3R-copper scandium oxide, hydrogen interstitial defect (H_i) by r²SCAN with HSE06 band edges → no. of unpaired e⁻ (charge +1) 0.00, no. of unpaired e⁻ (charge 0) 1, no. of unpaired e⁻ (charge -1) 0.00
AGGS (AgGaGeS4) in #82, vacant sulfur site (VS) by r²SCAN with HSE06 band edges → no. of unpaired e⁻ (charge +2) 0.00, no. of unpaired e⁻ (charge 0) 0.00, no. of unpaired e⁻ (charge -1) 1, no. of unpaired e⁻ (charge -2) 0.00
Ba4SrO5 (barium strontium oxide) in #87, nitrogen dopant on an oxygen site (NO), Wyckoff 2b, (x, y, z) = (0, 0, 0.5) by r²SCAN with HSE06 band edges → no. of unpaired e⁻ (charge +3) 2, no. of unpaired e⁻ (charge +1) 0.00, no. of unpaired e⁻ (charge 0) 1, no. of unpaired e⁻ (charge -1) 0.00
Mg4TeSe3 in #160, nitrogen dopant on a tellurium site (NTe) by r²SCAN+rVV10 with HSE06 band edges (remark: further charges may be stable) → no. of unpaired e⁻ (charge 0) 1, no. of unpaired e⁻ (charge -1) 0.00
Ca4Si2O7F2 in P21/c, Ca vacancy, site 4e at 0.33 0.14 0.92 by r²SCAN with HSE06 band edges (remark: further charges may be stable) → no. of unpaired e⁻ (charge -1) 1, no. of unpaired e⁻ (charge -2) 0.00
LiVO5Te in #19, nitrogen dopant on an oxygen site (N_O), position 4a, x/a = 0.18, y/b = 0.68, z/c = 0.08 by r²SCAN with HSE06 band edges → no. of unpaired e⁻ (charge +3) 2, no. of unpaired e⁻ (charge +2) 1, no. of unpaired e⁻ (charge +1) 0.00, no. of unpaired e⁻ (charge -1) 0.00
SrAg2SiS4 in I222, Cd on Ag's site by r²SCAN with HSE06 band edges → no. of unpaired e⁻ (charge +1) 0.00, no. of unpaired e⁻ (charge 0) 1, no. of unpaired e⁻ (charge -1) 0.00
silver hexafluoroantimonate (AgSbF6) in #206, oxygen dopant on a fluorine site (OF) by r²SCAN with HSE06 band edges (remark: further charges may be stable) → no. of unpaired e⁻ (charge 0) 1, no. of unpaired e⁻ (charge -1) 0.00
YSi3N5 in #19, vanadium dopant on an yttrium site by r²SCAN with HSE06 band edges (remark: further charges may be stable) → no. of unpaired e⁻ (charge +2) 2, no. of unpaired e⁻ (charge +1) 1, no. of unpaired e⁻ (charge 0) 2, no. of unpaired e⁻ (charge -1) 3, no. of unpaired e⁻ (charge -2) 4
Si2Se in #63, bromine dopant on a selenium site (BrSe) by r²SCAN+rVV10 with HSE06 band edges → no. of unpaired e⁻ (charge +1) 0.00, no. of unpaired e⁻ (charge 0) 1
anatase (titanium dioxide), fluorine interstitial defect (F_i) by r²SCAN with HSE06 band edges → no. of unpaired e⁻ (charge +3) 0.00, no. of unpaired e⁻ (charge +2) 1, no. of unpaired e⁻ (charge +1) 0.00, no. of unpaired e⁻ (charge -1) 0.00
Ga2SrSi2O8 in #14, magnesium dopant on a gallium site (MgGa), atomic position 4e: 0.43, 0.07, 0.73 by r²SCAN with HSE06 band edges → no. of unpaired e⁻ (charge +1) 2, no. of unpaired e⁻ (charge 0) 1, no. of unpaired e⁻ (charge -1) 0.00